Computed values

When MgAg2In (space group P6_3/mmc) is calculated with DFT-r2SCAN, the average volume of magnesium atoms by Bader partitioning is 7.2 Å³, the average volume of silver atoms by Bader partitioning is 24.9 Å³ and the average volume of indium atoms by Bader partitioning is 23.4 Å³.